compound & functional & remark & result \\
\hline
K$_{0.5}$Ag$_{0.5}$Ta$_{0.75}$Nb$_{0.25}$O$_{3}$–PbTiO$_{3}$ heterointerface, coherently strained to (001)-oriented SrTiO$_{3}$ & a dielectric-dependent hybrid+SOC & this method failed a lab check: barrier for electrons & conduction-band offset (PbTiO$_{3}$ minus K$_{0.5}$Ag$_{0.5}$Ta$_{0.75}$Nb$_{0.25}$O$_{3}$) 0.023 eV \\
In$_{0.4375}$Ga$_{0.5625}$As–In$_{0.25}$Al$_{0.625}$Ga$_{0.125}$As heterointerface, coherently strained to (001)-oriented In$_{0.25}$Ga$_{0.75}$As & HSE06+SOC & - & conduction-band offset (In$_{0.25}$Al$_{0.625}$Ga$_{0.125}$As minus In$_{0.4375}$Ga$_{0.5625}$As) 0.682 eV; valence-band offset (In$_{0.4375}$Ga$_{0.5625}$As minus In$_{0.25}$Al$_{0.625}$Ga$_{0.125}$As) 0.386 eV; calculated band gap of In$_{0.4375}$Ga$_{0.5625}$As 0.747 eV; calculated band gap of In$_{0.25}$Al$_{0.625}$Ga$_{0.125}$As 1.81 eV \\
In$_{0.25}$Al$_{0.125}$Ga$_{0.625}$N–Al$_{0.6875}$Ga$_{0.3125}$N heterointerface, coherently strained to (0001)-oriented GaN & HSE06+SOC & - & conduction-band offset (Al$_{0.6875}$Ga$_{0.3125}$N minus In$_{0.25}$Al$_{0.125}$Ga$_{0.625}$N) 1.381 eV; calculated band gap of In$_{0.25}$Al$_{0.125}$Ga$_{0.625}$N 2.449 eV; calculated band gap of Al$_{0.6875}$Ga$_{0.3125}$N 4.447 eV \\
Al$_{0.625}$Ga$_{0.375}$P–GaAs$_{0.3125}$P$_{0.6875}$ heterointerface, coherently strained to (110)-oriented Al$_{0.625}$Ga$_{0.375}$P & HSE06+SOC & - & conduction-band offset (GaAs$_{0.3125}$P$_{0.6875}$ minus Al$_{0.625}$Ga$_{0.375}$P) 0.348 eV; valence-band offset (Al$_{0.625}$Ga$_{0.375}$P minus GaAs$_{0.3125}$P$_{0.6875}$) -0.642 eV; calculated band gap of Al$_{0.625}$Ga$_{0.375}$P 2.237 eV; calculated band gap of GaAs$_{0.3125}$P$_{0.6875}$ 1.944 eV \\
Si$_{0.375}$Ge$_{0.625}$–Si$_{0.0625}$Ge$_{0.9375}$ heterointerface, coherently strained to (001)-oriented Si$_{0.0625}$Ge$_{0.9375}$ & HSE06+SOC & - & conduction-band offset (Si$_{0.0625}$Ge$_{0.9375}$ minus Si$_{0.375}$Ge$_{0.625}$) 0.211 eV; valence-band offset (Si$_{0.375}$Ge$_{0.625}$ minus Si$_{0.0625}$Ge$_{0.9375}$) -0.187 eV; calculated band gap of Si$_{0.375}$Ge$_{0.625}$ 0.759 eV; calculated band gap of Si$_{0.0625}$Ge$_{0.9375}$ 0.783 eV \\
Cd$_{0.625}$Mg$_{0.375}$Te–Hg$_{0.6875}$Cd$_{0.3125}$Te heterointerface, coherently strained to (110)-oriented CdTe & HSE06+SOC & - & conduction-band offset (Hg$_{0.6875}$Cd$_{0.3125}$Te minus Cd$_{0.625}$Mg$_{0.375}$Te) -1.151 eV; valence-band offset (Cd$_{0.625}$Mg$_{0.375}$Te minus Hg$_{0.6875}$Cd$_{0.3125}$Te) -0.564 eV; calculated band gap of Cd$_{0.625}$Mg$_{0.375}$Te 1.821 eV; calculated band gap of Hg$_{0.6875}$Cd$_{0.3125}$Te 0.107 eV \\
In$_{0.375}$Ga$_{0.625}$As$_{0.375}$P$_{0.625}$–GaAs heterointerface, coherently strained to (110)-oriented GaAs & HSE06+SOC & - & conduction-band offset (GaAs minus In$_{0.375}$Ga$_{0.625}$As$_{0.375}$P$_{0.625}$) -0.054 eV; valence-band offset (In$_{0.375}$Ga$_{0.625}$As$_{0.375}$P$_{0.625}$ minus GaAs) -0.221 eV; calculated band gap of In$_{0.375}$Ga$_{0.625}$As$_{0.375}$P$_{0.625}$ 1.579 eV; calculated band gap of GaAs 1.304 eV \\
In$_{0.125}$Al$_{0.8125}$Ga$_{0.0625}$As$_{0.875}$Sb$_{0.125}$–AlAs$_{0.1875}$Sb$_{0.8125}$ heterointerface, coherently strained to (001)-oriented InP & HSE06+SOC & - & conduction-band offset (AlAs$_{0.1875}$Sb$_{0.8125}$ minus In$_{0.125}$Al$_{0.8125}$Ga$_{0.0625}$As$_{0.875}$Sb$_{0.125}$) 0.078 eV; valence-band offset (In$_{0.125}$Al$_{0.8125}$Ga$_{0.0625}$As$_{0.875}$Sb$_{0.125}$ minus AlAs$_{0.1875}$Sb$_{0.8125}$) -0.495 eV; calculated band gap of In$_{0.125}$Al$_{0.8125}$Ga$_{0.0625}$As$_{0.875}$Sb$_{0.125}$ 1.615 eV; calculated band gap of AlAs$_{0.1875}$Sb$_{0.8125}$ 1.197 eV \\